DFT results

At the r2SCAN+U level, tetragonal Rb2MgNiF6 in #123 shows a mean atoms-in-molecules (AIM) charge on Rb of 0.90 e, a mean atoms-in-molecules (AIM) charge on Mg of 1.80 e, a mean atoms-in-molecules (AIM) charge on Ni of 1.50 e and a mean atoms-in-molecules (AIM) charge on F of -0.85 e.
At the DFT (r2SCAN) level, the (10-13) facet of hexagonal FeGe shows an electron work function of 4.67 eV.
According to r2SCAN+rVV10 with HSE06 band edges, a fluorine substitutional on tellurium in monoclinic Ag2Al2TeSe3 in #5 has a (1-/1+) thermodynamic transition level above the valence band edge of 1.42 eV and a (1-/1+) thermodynamic transition level below the conduction band edge of 0.78 eV.
According to r2SCAN+U+rVV10, CuCoCl3 in C2/m has a hole mass along the b-axis of 1.6 m_0 and a hole effective mass along [100] of 4.0 m_0.
According to DFT (r2SCAN), hexagonal Gd2Si3O9 in #193 has a compression modulus of 135 GPa.
According to HSE06 + SOC, holes in PbSe in Cmcm has a max. power factor/τ (Seebeck magnitude ≥ 100 μV/K, T = 600 K) of 47 ×10¹⁰ W/(m K² s).
At the DFT (r2SCAN) level, trigonal Zr8C3Bi2N3 in #164 shows a theoretical band-gap energy of 0.00 eV.
According to hybrid DFT (HSE06), a sulfur substitutional on oxygen in Nb2O5 glass (remark: this method failed its lab check; a learned potential made the glass) has a SD of the (+2/+1) level above E_V over sites of 0.27 eV, a SD of the (+1/0) level above E_V over sites of 0.16 eV, a SD of the (0/-1) level above E_V over sites of 0.19 eV and a SD of the (+2/0) level above E_V over sites of 0.17 eV.
According to DFT (r2SCAN), monoclinic OsSi2 in #12 (remark: metallic, and in good metals electrons carry most of the heat) has a B/G ratio of 1.48, a P-wave velocity V_P of 6.57 km/s, a transverse elastic wave velocity v_t of 3.92 km/s, a mean acoustic wave velocity of 4.34 km/s, a Debye temperature of 534 K and a minimal lattice thermal conductivity (k_min) of 1.4 W/mK.
At the r2SCAN with HSE06 band edges level, hydrogen in an interstitial position in hexagonal BaGeTeO6 in #188 (remark: further charges may be stable) shows a PL FWHM (300 K, hole capture, initial charge -1) of 0.70 eV.
At the DFT (r2SCAN) level, orthorhombic BaCu5Si2 in #71 shows a 400–700 nm absorption cross section per volume of a sphere in water in the small-particle limit of 20 μm²/μm³ and a 700–1350 nm absorption cross section per volume of a sphere in water in the small-particle limit of 7.3 μm²/μm³.
According to PET-OMat-S (machine-learned potential), orthorhombic Gd3Pb7 in #65 has an average volume per atom of 29.7 Å^3/atom.